compound, space group, method, unit cell volume (Z = 2) [Å³], volume per atom [Å³]
Li8O6Sn, No. 185, rigid-ion Morse (force field), 303.0, 10.10